Simulation summary

formula	method	lightness (L*)	color coordinate a*	b* value	chroma in the CIE L*a*b* colour space
cubic Yb4As3	r2SCAN	60	6	-15	17